Calculated properties

Q: What does SOGGA give for InPt$_{3}$ (space group I4/mmm)?
A: The compression modulus is 234 GPa.